Simulation summary

CoPt3Cu3 (space group Imm2) / DFT-PBE (remark: another spin order may be lower) / net magnetic moment: 2.18 μB per formula unit
Ruddlesden–Popper SrPr2Al2O7 / r2SCAN+rVV10 (remark: 4f moments left out) / net magnetic moment: 0.00 μB per formula unit
tetragonal La3Ni2Si2N3 (space group No. 139) / r2SCAN+rVV10 / net magnetic moment: 0.00 μB per formula unit
CaBe2Ge2-type YIr2Si2 / DFT (r2SCAN) / net magnetic moment: 0.00 μB per formula unit
tetragonal Mn2NbAl (space group No. 123) / DFT (r2SCAN) / net magnetic moment: 4.33 μB per formula unit
tetragonal K2Ir8BeAl5Ge2 (space group No. 139) / r2SCAN+rVV10 / net magnetic moment: 0.00 μB per formula unit
tetragonal ZrFe4Si2 (space group No. 136) / MS-PBEl (remark: other calculations of this phase find no net moment) / net magnetic moment: 8.01 μB per formula unit
tetragonal Nb9Fe2Ni2Si (space group No. 140) / DFT-PBE (remark: another spin order may be lower) / net magnetic moment: 2.25 μB per formula unit
monoclinic Li3FeO4 (space group No. 13) / r2SCAN+U / net magnetic moment: 0.00 μB per formula unit
tetragonal Co2AgCu3 (space group No. 123) / AM05 (remark: another spin order may be lower) / net magnetic moment: 3.37 μB per formula unit
orthorhombic Zr6MnIr5 (space group No. 65) / DFT (r2SCAN) / net magnetic moment: 0.00 μB per formula unit
orthorhombic Ta3GaC (space group No. 63) / DFT-PBEsol / net magnetic moment: 0.00 μB per formula unit
WZ aluminium arsenide / r2SCANh / net magnetic moment: 0.00 μB per formula unit
CoO2 (space group Pnnm) / r2SCAN+U / net magnetic moment: 1.00 μB per formula unit
tetragonal KAgReCl6 (space group No. 131) / DFT (r2SCAN) / net magnetic moment: 0.00 μB per formula unit
cubic KAu (potassium auride) (space group No. 225) / DFT (r2SCAN) / net magnetic moment: 0.00 μB per formula unit
tetragonal Rb2MoCl4Br2 (space group No. 139) / hybrid DFT (HSE06) (remark: another spin order may be lower) / net magnetic moment: 2.00 μB per formula unit
orthorhombic GaGeSiP (space group No. 31) / r2SCAN+rVV10 / net magnetic moment: 0.00 μB per formula unit
orthorhombic Rb3HgCr2Ge2 (space group No. 59) / DFT-PBE (remark: another spin order may be lower) / net magnetic moment: 8.70 μB per formula unit
Y3Co7Ru2 (space group R-3m) / DFT-PBEsol (remark: another spin order may be lower) / net magnetic moment: 4.92 μB per formula unit
hexagonal Ir3Co3Al2 (space group No. 187) / DFT-PBEsol (remark: another spin order may be lower) / net magnetic moment: 3.61 μB per formula unit
BaGe3Se6 (space group P1) / r2SCAN+rVV10 / net magnetic moment: 0.00 μB per formula unit
triclinic C9H12ClCuN5O6 (space group No. 2) / r2SCAN+rVV10 / net magnetic moment: 0.00 μB per formula unit
MnCoSi (space group Pnma) / DFT (LDA) / net magnetic moment: 2.20 μB per formula unit
monoclinic MnH2P2O5 (space group No. 5) / r2SCAN+U / net magnetic moment: 0.00 μB per formula unit
Ni9Be3Si4 (space group Pm-3m) / DFT (r2SCAN) / net magnetic moment: 0.00 μB per formula unit
orthorhombic MgCoMnF6 (space group No. 30) / r2SCAN+U / net magnetic moment: 0.00 μB per formula unit
trigonal Li2ZrBr6 (space group No. 162) / rev-vdW-DF2 / net magnetic moment: 0.00 μB per formula unit
orthorhombic KSCN (potassium sulfocyanate) (space group No. 57) / r2SCAN+rVV10 / net magnetic moment: 0.00 μB per formula unit
hexagonal TiNiPd2 (space group No. 194) / DFT (r2SCAN) / net magnetic moment: 0.00 μB per formula unit
Ti2VB2C2 (space group R3m) / DFT (r2SCAN) / net magnetic moment: 0.00 μB per formula unit
trigonal Hg3TaF6 (space group No. 162) / rev-vdW-DF2 / net magnetic moment: 0.00 μB per formula unit